Computed values

crystal & space group & functional & minimum palladium–phosphorus bond distance d$_{min}$ [angstrom] & minimum yttrium–phosphorus bond distance d$_{min}$ [angstrom] \\
\hline
YPd2P2 & P4/nmm & r²SCAN & 2.34 & 3.12 \\